First-principles data

compound; symmetry; theory; result
TiFe2Co3; Cmmm; r2SCAN; "spontaneous magnetization 1.70 T; spin polarisation P(E_F) 26 %"
Ti3FeRh4; C2/m; r2SCAN; "spontaneous magnetization 0.33 T; spin polarisation P(E_F) -33 %"
Li2LaPuO2Se2; P4mm; r2SCAN; spontaneous magnetization 0.39 T
CaPbCrCl6; Cc; r2SCAN+U+rVV10; spontaneous magnetization 0.19 T
Ba5Au; Cm; r2SCAN; "spontaneous magnetization 0.029 T; spin polarisation P(E_F) 14 %"
La4AgIn; P2_1/m; r2SCAN; "spontaneous magnetization 0.011 T; spin polarisation P(E_F) 3 %"
CsEuP4O12; P2_1/c; r2SCAN; spontaneous magnetization 0.28 T
BaLaZn2; P4/mmm; r2SCAN; "spontaneous magnetization 0.026 T; spin polarisation P(E_F) -5 %"
Rh2Pt9Au; P4/mmm; r2SCAN; "spontaneous magnetization 0.42 T; spin polarisation P(E_F) -33 %"
Ti4WCo3; P4/mmm; r2SCAN; "spontaneous magnetization 0.22 T; spin polarisation P(E_F) 37 %"
Cs2LiWF6; Pmmn; r2SCAN+U; spontaneous magnetization 0.20 T
RbNaNbCl6; P-31c; r2SCAN+rVV10; spontaneous magnetization 0.042 T
Gd4ReBr4; P4/ncc; r2SCAN+rVV10; spontaneous magnetization 1.28 T
CaNi7O12; Im-3; r2SCAN+U; "spontaneous magnetization 0.38 T; spin polarisation P(E_F) 100 %"
CsNa2Pu2Br7; I4/mmm; r2SCAN+rVV10; "spontaneous magnetization 0.34 T; spin polarisation P(E_F) 100 %"
Ta5V5Si6; Amm2; r2SCAN; "spontaneous magnetization 0.089 T; spin polarisation P(E_F) -14 %"